Formula	Space group	Method	Mean linear CTE (300–1000 K, PBEsol) [10⁻⁶/K]	Average linear thermal expansion coefficient at room temperature (PBEsol) [10⁻⁶/K]	PBEsol Grüneisen parameter γ at room temperature	αV BT (300 K, PBEsol) [MPa/K]
filled skutterudite LaPt4Ge12	-	PBEsol, quasi-harmonic to first order	9.5	9.0	1.50	3.18
magnesium iridium arsenide Mg4Ir7As6	Im-3m	PBEsol, quasi-harmonic to first order	11.0	10.4	2.13	5.35
La-Hf-Bi compound La3HfBi5	P6_3/mcm	PBEsol, quasi-harmonic to first order	13.4	13.3	1.74	2.44